Simulation summary

rubidium lead iridium hydride RbPbIrH6 (P3m1, #156), cell parameters taken from KPbIrH6
functional: HSE06+BSE
lowest bright exciton energy: 2.672 eV
589 nm refractive index with excitonic contributions included: 2.655

cesium sodium rhodium chloride CsNa2RhCl6 (R-3, #148), at 6 GPa
functional: HSE06+BSE
lowest bright exciton energy: 3.139 eV

SrNiSO6 (P312, #149), -0.5% isotropic strain within the (0001) plane
functional: HSE06+BSE
lowest bright exciton energy: 2.377 eV

RbPtO6Br (P312)
functional: HSE06+BSE
lowest bright exciton energy: 2.129 eV